{"compound": "IrNi", "space_group": "Pm-3m", "method": "HSE06 hybrid DFT", "remark": "doubtful: a missing or small moment may come from starting with too little spin, or none", "bulk modulus B [GPa]": 314}
{"compound": "Eu5Pt2", "space_group": "C2/c", "method": "r2SCAN meta-GGA", "slope of ln(magnetic moment) vs. ln(volume)": -0.02, "bulk modulus [GPa]": 35.2}
{"compound": "Ca2Mg(CO3)3", "space_group": "Cc", "system": "temperature: 300", "method": "r2SCAN meta-GGA", "max. principal κL (300 K, BTE, r2SCAN) [W/mK]": 1.71, "isotropic average of the lattice thermal conductivity tensor at room temperature without isotopic disorder (phonon Boltzmann equation, r2SCAN meta-GGA) [W/mK]": 1.32, "four-phonon contribution to the total scattering rate of heat-carrying phonons at room temperature (BTE, r2SCAN) [%]": 32.0, "κ-weighted median phonon MFP (r2SCAN, BTE, 300 K) [nm]": 8.9, "phononic thermal conductivity κph parallel to the crystallographic a axis at room temperature from the BTE at the r2SCAN level [W/mK]": 1.16, "lattice contribution to the thermal conductivity along b at room temperature (Boltzmann transport, r2SCAN meta-GGA) [W/mK]": 1.07}
{"compound": "Au3SF2", "space_group": "Immm", "system": "uniaxially strained by +0.8% along [100]", "method": "HSE06+D3(BJ)", "computed energy gap [eV]": 0.00}
{"compound": "ScMgZn11", "space_group": "C2/m", "method": "r2SCAN meta-GGA", "400–700 nm absorption cross section per volume of a sphere in water in the small-particle limit [μm²/μm³]": 8.1, "700–1350 nm absorption cross section per volume of a sphere in water in the small-particle limit [μm²/μm³]": 3.6}
{"compound": "K3TbCl6", "space_group": "P2_1/c", "system": "(10-1)-oriented surface", "method": "r2SCAN meta-GGA", "specific surface energy [J m⁻²]": 0.22}
{"compound": "MgSi0.625Ge0.375N2", "space_group": "Pna2_1", "system": "randomly mixed alloy", "method": "HSE06 hybrid DFT", "computed band gap in the presence of spin-orbit coupling [eV]": 5.03, "computed smallest valence-to-conduction band separation at the same k-point [eV]": 5.31, "computed Eg bowing factor [eV]": 0.32}
{"compound": "BeSiAsP", "space_group": "I2_12_12_1", "system": "Be(Si) defect", "method": "r2SCAN with HSE06 band edges", "remark": "further charges may be stable", "trap level Et − Ev (−1/−2) [eV]": 0.64, "trap depth Ec − Et (−1/−2) [eV]": 0.89}
{"compound": "demicheleite-(Cl) (BiSCl)", "space_group": "Pnma", "method": "r2SCAN+rVV10 and r2SCAN", "mean LO phonon frequency ωLO [meV]": 24}
{"compound": "Tl2VCl3F", "space_group": "Immm", "method": "r2SCAN+U+rVV10", "remark": "elastically unstable", "elastic constant C11 [GPa]": 88.4, "elastic constant C12 [GPa]": 26.9, "elastic constant C13 [GPa]": 19.4, "elastic constant C22 [GPa]": 80.2, "elastic constant C23 [GPa]": 10.7, "elastic constant C33 [GPa]": 62.6}
{"compound": "BaCaZnSb2", "space_group": "Cmc2_1", "system": "evaluated at temperature T = 300 K", "method": "r2SCAN+rVV10", "κL along a [W/mK]": 2.5, "κ_lat (b axis) [W/mK]": 1.8, "LTC along the c-axis [W/mK]": 1.5}
{"compound": "Na3Mn3FeS8", "space_group": "R-3m", "method": "r2SCAN meta-GGA", "NN Mn–S separation [Å]": 2.40, "NN Fe–S separation [Å]": 2.45, "NN Na–S separation [Å]": 2.80}
{"compound": "Rb2Pt3S4", "space_group": "Fmmm", "system": "H(i) defect, at the defect's most favorable μ limit", "method": "r2SCAN+rVV10 with HSE06 band edges", "defect formation energy at the valence band maximum (q = +1) [eV]": 0.77, "defect formation energy at the valence band maximum (q = 0) [eV]": 2.27, "defect formation energy at the valence band maximum (q = -1) [eV]": 4.55}
{"compound": "Fe13O15", "space_group": "P-1", "method": "r2SCAN+U", "elastic constant C45 [GPa]": -0.1, "elastic constant C46 [GPa]": -3.1, "elastic constant C56 [GPa]": -1.0}
{"compound": "B2CS", "space_group": "I-42d", "method": "r2SCAN+SOC", "energy separation of the spin-split valence bands [meV]": 0.00, "spin splitting of the conduction band [meV]": 0.00}
{"compound": "Ba2RhNbO6", "space_group": "Fm-3m", "method": "r2SCAN meta-GGA", "G [GPa]": 98.9, "modulus of elasticity in tension [GPa]": 250, "Poisson's ratio σ": 0.26, "crystallographic density Dx [g/cm^3]": 7.08, "bulk modulus [GPa]": 176, "elastic anisotropy (universal index)": 0.09}
{"compound": "CeO(SeO4)", "space_group": "C2/c", "method": "r2SCAN meta-GGA", "G [GPa]": 20.7, "modulus of elasticity in tension [GPa]": 49.9, "Poisson's ratio σ": 0.21, "crystallographic density Dx [g/cm^3]": 4.11, "bulk modulus [GPa]": 10.6, "elastic anisotropy (universal index)": 10}
{"compound": "K2S", "space_group": "Fm-3m", "method": "r2SCAN+rVV10", "distance to the convex hull [meV/atom]": 0.0, "cohesive energy Ec [eV per atom]": 2.91, "crystallographic density Dx [g/cm^3]": 1.84, "experiment": "cohesive energy = 2.89 eV per atom (heats of formation), density = 1.8 g/cm³ (fluorite, X-ray)"}
{"compound": "CsLaIrSi4", "space_group": "Cmcm", "method": "r2SCAN meta-GGA", "heat of formation [eV per atom]": -0.57}
{"compound": "BeZnTe2", "space_group": "Pmn2_1", "system": "uniaxially strained by +2.4% along [001]", "method": "r2SCAN meta-GGA", "remark": "without LO-TO splitting", "highest Γ-point phonon frequency [cm^-1]": 474}
{"compound": "cubic TmAu (100)/triclinic In4Sn3O12 (001) stack", "method": "r2SCAN+rVV10", "shortest interfacial contact distance [Å]": 2.05, "dipole-induced potential shift at the interface [eV]": -1.18}
{"compound": "Ca3(SeO4)(TeO3)2", "space_group": "P2_1", "method": "r2SCAN meta-GGA", "2p-projected electron count per O site in the occupied bands": 5.1, "band center ε_2p − E_VBM of occupied O states [eV]": -2.12}
{"compound": "LaScCu2O2Te2", "space_group": "P4mm", "method": "HSE06 hybrid DFT", "computed energy gap [eV]": 1.08}
{"compound": "BaAuAlSn2", "space_group": "I4mm", "method": "r2SCAN meta-GGA", "R(450 nm) [%]": 52, "R(550 nm) [%]": 54, "R(633 nm) [%]": 56, "R(650 nm) [%]": 56}